Simulation summary

According to PET-OMat-S (machine-learned potential), IrRh₃ (space group Pm-3m, cubic) (uniaxial ε_[001] = +3%, ε_⊥ = 0) has a wavenumber of the lowest-lying optical phonon at the Brillouin zone centre (negative if imaginary) of 124.5 1/cm. At the DFT (PBEsol) level, β-ZrSi (space group Cmcm) (+1.2% uniaxial strain along [010]) shows a wavenumber of the lowest-lying optical phonon at the Brillouin zone centre (negative if imaginary) of 159.9 1/cm. According to MACE-MPA-0 (machine-learned potential), MgCaSeS (space group Amm2, orthorhombic) (uniaxial ε_[010] = -3.6%, ε_⊥ = 0) has a wavenumber of the lowest-lying optical phonon at the Brillouin zone centre (negative if imaginary) of -137.2 1/cm. According to r2SCAN meta-GGA, Hf2TaAu (space group P4/mmm) has a wavenumber of the lowest-lying optical phonon at the Brillouin zone centre (negative if imaginary) of 84.51 1/cm. According to DFT (PBEsol), CuCoAgW (space group F-43m, cubic) has a wavenumber of the lowest-lying optical phonon at the Brillouin zone centre (negative if imaginary) of 140.4 1/cm. According to r²SCAN+D3(BJ)-ATM, CdCN2 (space group R-3m) (-0.5% biaxial strain in the (0001) plane) has a wavenumber of the lowest-lying optical phonon at the Brillouin zone centre (negative if imaginary) of 201.8 1/cm, a mean electronic dielectric constant ε_∞ of 4.158, a directionally averaged long-wavelength refractive index of 2.039 and a birefringence (n_e − n_o) of 0.655. At the MACE-MPA-0 (machine-learned potential) level, SnCd₄Se₅ (space group I4/mmm, tetragonal) shows a wavenumber of the lowest-lying optical phonon at the Brillouin zone centre (negative if imaginary) of 30.69 1/cm. At the optPBE-vdW level, Ti₃Te₂ (space group I4/mmm, tetragonal) shows a wavenumber of the lowest-lying optical phonon at the Brillouin zone centre (negative if imaginary) of 57.77 1/cm. According to PET-OMAD-S (machine-learned potential), Cd₂BeSeTe₂ (space group P3m1, trigonal) has a wavenumber of the lowest-lying optical phonon at the Brillouin zone centre (negative if imaginary) of 26.71 1/cm. According to PBEsol+D3(BJ), zinc-blende InN (biaxial ε_∥ = -4.5%, (110) plane) has a wavenumber of the lowest-lying optical phonon at the Brillouin zone centre (negative if imaginary) of 486.8 1/cm. According to DFT (PBEsol), Y₆P₃TeSe₂ (space group C2/m, monoclinic) (constrained to the Sc₆P₃TeSe₂ lattice) has a wavenumber of the lowest-lying optical phonon at the Brillouin zone centre (negative if imaginary) of 89.99 1/cm. At the r2SCAN meta-GGA level, RbInSe (space group Cmcm) shows a wavenumber of the lowest-lying optical phonon at the Brillouin zone centre (negative if imaginary) of 42.72 1/cm. At the rev-vdW-DF2 level, AlAsSiSe (space group P3m1, trigonal) shows a wavenumber of the lowest-lying optical phonon at the Brillouin zone centre (negative if imaginary) of 65.42 1/cm. At the DFT (PBEsol) level, Mg5Pd (space group P4/mmm) shows a wavenumber of the lowest-lying optical phonon at the Brillouin zone centre (negative if imaginary) of 82.87 1/cm, a phonon-limited in-plane resistivity ρ_ab at 300 K of 5.502 μΩ-cm, a phonon-limited electrical resistivity ρ_c at 300 K of 6.114 μΩ-cm, an EPC constant λ of 0.259 and an electronic MFP λ_e (T = 300 K) of 20.34 nm. According to HSE06 hybrid DFT, ScAu2NiB (space group P4/mmm) has a wavenumber of the lowest-lying optical phonon at the Brillouin zone centre (negative if imaginary) of -81.37 1/cm. At the DFT-LDA level, ordered BeMgS₀.₅Te₁.₅ (space group P-4m2, tetragonal) shows a wavenumber of the lowest-lying optical phonon at the Brillouin zone centre (negative if imaginary) of 29.81 1/cm. According to HSE06 hybrid DFT, Rh5Sn3 (space group Cmmm) has a wavenumber of the lowest-lying optical phonon at the Brillouin zone centre (negative if imaginary) of 81.34 1/cm. At the SevenNet-0 (machine-learned potential) level, GaNb (space group Cmcm, orthorhombic) (biaxial ε_∥ = -1.5%, (010) plane) shows a wavenumber of the lowest-lying optical phonon at the Brillouin zone centre (negative if imaginary) of 55.26 1/cm. At the r2SCAN meta-GGA level, B₂NP (space group R3m, rhombohedral) (biaxial ε_∥ = +4.5%, (10-10) plane) shows a wavenumber of the lowest-lying optical phonon at the Brillouin zone centre (negative if imaginary) of 311.9 1/cm. According to SevenNet-l3i5 (machine-learned potential), Hg₆BeSe₅Te₂ (space group R3m, rhombohedral) has a wavenumber of the lowest-lying optical phonon at the Brillouin zone centre (negative if imaginary) of 12.97 1/cm. At the DFT (PBEsol) level, AlRu₃Ti₂ (space group P4/mmm, tetragonal) ((001) in-plane biaxial strain of +3.6%, no out-of-plane cell relaxation) shows a wavenumber of the lowest-lying optical phonon at the Brillouin zone centre (negative if imaginary) of 100.1 1/cm. At the PET-OMat-S (machine-learned potential) level, GaPtLi (space group P6₃/mmc, hexagonal) (constrained to the ZrPtGa lattice) shows a wavenumber of the lowest-lying optical phonon at the Brillouin zone centre (negative if imaginary) of -67.00 1/cm. According to PET-OMat-S (machine-learned potential), InLa₂N (space group P6₃/mmc, hexagonal) has a wavenumber of the lowest-lying optical phonon at the Brillouin zone centre (negative if imaginary) of 26.42 1/cm. At the PET-OMat-S (machine-learned potential) level, AlIn₄CuS₈ (space group P-42m, tetragonal) shows a wavenumber of the lowest-lying optical phonon at the Brillouin zone centre (negative if imaginary) of 50.89 1/cm. According to HSE06 hybrid DFT, CoB (space group Pnma, orthorhombic) (shear strain of +4.5% between the [001] and [010] directions) has a wavenumber of the lowest-lying optical phonon at the Brillouin zone centre (negative if imaginary) of 184.4 1/cm. At the r²SCAN+D3(BJ) level, HfZrTiS6 (space group Cm) (-2.4% uniaxial strain along [010]) shows a wavenumber of the lowest-lying optical phonon at the Brillouin zone centre (negative if imaginary) of 32.27 1/cm. According to r²SCAN+D3(BJ), RuO₄ (space group C2/c, monoclinic) (at 1.5 GPa) has a wavenumber of the lowest-lying optical phonon at the Brillouin zone centre (negative if imaginary) of 61.42 1/cm. According to DFT (PBEsol), FeEu₂H₆ (space group Fm-3m, cubic) ((001) in-plane biaxial strain of +1%, no out-of-plane cell relaxation) has a wavenumber of the lowest-lying optical phonon at the Brillouin zone centre (negative if imaginary) of 105.6 1/cm. At the PET-OMat-S (machine-learned potential) level, AlGa₂B₂P₅ (space group R3m, rhombohedral) shows a wavenumber of the lowest-lying optical phonon at the Brillouin zone centre (negative if imaginary) of 63.38 1/cm. At the DFT (PBEsol) level, GaLiNiSr (space group R3m, rhombohedral) shows a wavenumber of the lowest-lying optical phonon at the Brillouin zone centre (negative if imaginary) of 80.04 1/cm. At the SOGGA level, VWCr2 (space group Fm-3m) shows a wavenumber of the lowest-lying optical phonon at the Brillouin zone centre (negative if imaginary) of 241.1 1/cm. At the MACE-MPA-0 (machine-learned potential) level, CoNbGe (space group P4/nmm, tetragonal) shows a wavenumber of the lowest-lying optical phonon at the Brillouin zone centre (negative if imaginary) of 84.79 1/cm.